Simulation summary

CoSn(BO3)2 (space group R-3)
functional: r²SCAN+U
net magnetic moment per f.u.: 3.0 Bohr magnetons

RhCoNiAl3 (space group P3m1)
functional: HSE06
remark: another spin order may be lower
net magnetic moment per f.u.: 1.68 Bohr magnetons

BaCoIrCu (space group Cm)
functional: r²SCAN+rVV10
remark: another spin order may be lower
net magnetic moment per f.u.: 1.81 Bohr magnetons

MgNiGe (space group Pnma)
functional: r2SCAN
net magnetic moment per f.u.: 0.00 Bohr magnetons

AgMn2Se4 (space group P2/m)
functional: r2SCAN
net magnetic moment per f.u.: 7.0 Bohr magnetons

ScAu3Zn2 (space group P-3m1)
functional: r2SCAN
net magnetic moment per f.u.: 0.00 Bohr magnetons

TiCuBi (space group P4/nmm)
functional: r2SCAN
remark: the magnetic order is undecided
net magnetic moment per f.u.: 0.00 Bohr magnetons

Gd2Mn17C3 (space group R-3m)
functional: PBE+U
remark: another spin order may be lower
net magnetic moment per f.u.: 18.46 Bohr magnetons

La27Pt17Cu (space group P1)
functional: r2SCAN
net magnetic moment per f.u.: 0.00 Bohr magnetons

CdMnTe2 (space group Pmmm)
functional: TPSS
net magnetic moment per f.u.: 0.00 Bohr magnetons

GeWO5 (space group Ima2)
functional: r²SCAN+rVV10
net magnetic moment per f.u.: 0.00 Bohr magnetons

ferberite (FeWO4) (space group P2/c)
functional: r2SCAN
remark: other calculations of this phase find no net moment
net magnetic moment per f.u.: 4.00 Bohr magnetons